crystal, symmetry, method, result
CoNi4Zn, "P4/mmm, tetragonal", DFT-r2SCAN, unit cell volume (6 atoms) 65.22 Å³
Cs2Co3O4, "C2/c, monoclinic", PBE+U, unit cell volume 621.7 Å³; number of formula units Z 4
Rb3AuC4N4, "R3c, rhombohedral", PET-MAD-S 1.6 (machine-learned potential), "unit cell volume (hexagonal axes, Z = 6) 1601 Å³"
SrAl2ZrO6, "P4/mmm, tetragonal", AM05, unit cell volume (Z = 1) 100.6 Å³
zinc cyanamide, "R-3m, rhombohedral", r2SCAN+rVV10, "unit cell volume (hexagonal axes, Z = 3) 125.6 Å³; volume per atom 10.47 Å³"
InGa3SbAs3, Amm2, SevenNet-l3i5 (machine-learned potential), unit cell volume 426.3 Å³; number of formula units Z 2
Lu(OH)3, P63/m, DFT-r2SCAN, unit cell volume (Z = 2) 114.8 Å³; volume per atom 8.200 Å³
MgPdPtAg, Pmmm, DFT-r2SCAN, unit cell volume (4 atoms) 63.08 Å³
Ti2TaNbB8, Pmmm, SevenNet-0 (machine-learned potential), unit cell volume 107.0 Å³; number of formula units Z 1
BaY(BO3)2, "C2/c, monoclinic", DFT-r2SCAN, unit cell volume (Z = 4) 535.2 Å³
wurtzite indium(III) phosphide, -, HSE06+D3, unit cell volume (Z = 2) 99.08 Å³
Rb3K11(Se3)(PO4)4, "P1, triclinic", DFT-r2SCAN, unit cell volume 698.6 Å³; number of formula units Z 1
Ba2MoO4, I4/mmm, DFT-r2SCAN, unit cell volume 219.7 Å³; number of formula units Z 2
In3AlP3As, Cm, DFT (LDA), unit cell volume (16 atoms) 391.8 Å³
Ta6W3Re, "P21/m, monoclinic", DFT-r2SCAN, unit cell volume 337.4 Å³; number of formula units Z 2; volume per atom 16.87 Å³
Cu4Ag3In3Sn2, R3m, PET-OMat-S (machine-learned potential), "unit cell volume (hexagonal axes, Z = 3) 737.0 Å³"
AlCdZr2Ni4In2, "Amm2, orthorhombic", DFT-PBEsol, unit cell volume 323.3 Å³; number of atoms in the cell 20
In2Ga2N3As, R3m, DFT-PBEsol, unit cell volume (hexagonal axes) 383.3 Å³; number of formula units Z 3
D023 titanium trialuminide, "I4/mmm, tetragonal", r2SCAN+rVV10, unit cell volume 247.3 Å³; number of formula units Z 4
SrGe4O9, P321, DFT-HSE06, unit cell volume 537.2 Å³; number of formula units Z 3
SrLaTa2N5, P4/mmm, DFT-PBEsol, unit cell volume (Z = 1) 127.7 Å³
Pt3Al5Si, P3m1, DFT-r2SCAN, unit cell volume (9 atoms) 151.6 Å³
In4AsN3, "Pm-3m, cubic", rev-vdW-DF2, unit cell volume (8 atoms) 126.3 Å³
AgHf2Se4, "P2/m, monoclinic", r2SCAN+rVV10, unit cell volume 162.5 Å³; number of atoms in the cell 7
KCu2Mo2Cl9, P-6, DFT-r2SCAN, unit cell volume 363.0 Å³; number of atoms in the cell 14
La12Ni6O25, "C222, orthorhombic", r2SCAN+U, unit cell volume 1146 Å³; number of atoms in the cell 86; volume per atom 13.33 Å³
KMgSbBr6, "P312, trigonal", PET-OMat-S (machine-learned potential), unit cell volume (9 atoms) 328.8 Å³
NbFe2, "Fd-3m, cubic", DFT-r2SCAN, unit cell volume 327.8 Å³; number of atoms in the cell 24; volume per atom 13.66 Å³
YInAlN3, "I4mm, tetragonal", PET-OMat-S (machine-learned potential), unit cell volume 148.9 Å³; number of formula units Z 2
Pd3Hg7, Immm, DFT-r2SCAN, unit cell volume (20 atoms) 443.6 Å³
BaAg2GeSe4, I222, r2SCAN+D3(BJ)-ATM, unit cell volume 424.5 Å³; number of atoms in the cell 16; volume per atom 26.53 Å³
Ba2SrAl2As4, "C2/m, monoclinic", r2SCAN+D3(BJ)-ATM, unit cell volume (18 atoms) 502.5 Å³